ZrTiCu2Si4 [P4mm]; vdW-DF3-opt2; unit-cell volume 116.1 Å³; number of formula units Z 1
Mn2OTe [P3m1]; RPBE; volume of the conventional unit cell (Z = 1) 81.61 Å³
NbP [P-6m2]; rSCAN; cell volume V (2 atoms) 31.87 Å³; volume per atom 15.94 Å³
La2NiGaO6 [P21/c]; r2SCAN+U; unit cell volume (Z = 2) 233.8 Å³
GaAl3P3Sb [Amm2]; MACE-MPA-0 (machine-learned potential); volume of the unit cell 362.2 Å³; number of formula units Z 2
SrCu4P2 [R-3m]; HSE06; volume of the unit cell (hexagonal axes, Z = 3) 335.2 Å³
WMo [Cmm2]; LDA; unit cell volume (16 atoms) 242.8 Å³; volume per atom 15.18 Å³
HfIn2F8 [C2/m]; PET-MAD-S 1.6 (machine-learned potential); unit cell volume (22 atoms) 377.3 Å³
CsNaH4N2 [Pm]; PET-OMAD-S (machine-learned potential); unit cell volume 125.1 Å³; number of atoms in the cell 8
Hf2TiInC [P4/mmm]; LDA; conventional cell volume 82.21 Å³; number of atoms in the cell 5; volume per atom 16.44 Å³
SrPdSi3 [Fmm2]; r2SCAN; volume of the unit cell (20 atoms) 371.9 Å³
Sn4STe3 [Pm]; PBEsol; unit cell volume (8 atoms) 236.1 Å³
Cd6TeS5 [P31m]; r2SCAN; volume of the conventional unit cell (12 atoms) 322.9 Å³
InTlF6 [R-3]; r2SCAN; cell volume V (hexagonal axes, Z = 3) 360.1 Å³
Bi2Se3O10 [C2/c]; r2SCAN; conventional cell volume (Z = 4) 897.7 Å³
rock-salt NdSe [Fm-3m]; PBE; cell volume (8 atoms) 213.8 Å³